Computed values

[DFT (r2SCAN)] Zr4CoRh3 (Pm): magnetic moment = 0.00 μB per atom
[r2SCAN+rVV10 with HSE06 band edges] AgCuZnSnTe4 (I-4), Te vacancy, in the growth that favours it most (remark: further charges may be stable): formation energy with Fermi level at valence band top (charge 0) = 1.76 eV
[HSE06+SOC] InTeSe₃ (P2₁/m, #11): undoped conductivity over relaxation time (best conducting, 300 K) = 83 ×10¹⁸ per Ω m s, undoped conductivity over relaxation time (best conducting, 600 K) = 84 ×10¹⁸ per Ω m s, undoped conductivity over relaxation time (best conducting, 900 K) = 85 ×10¹⁸ per Ω m s, undoped conductivity over relaxation time (second, 300 K) = 17 ×10¹⁸ per Ω m s, undoped conductivity over relaxation time (second, 600 K) = 17 ×10¹⁸ per Ω m s, undoped conductivity over relaxation time (second, 900 K) = 17 ×10¹⁸ per Ω m s
[DFT (r2SCAN)] Sc₆MgRh₅ (Immm, #71): permittivity at 633 nm (ε1) = -2.9, permittivity at 633 nm (ε2) = 10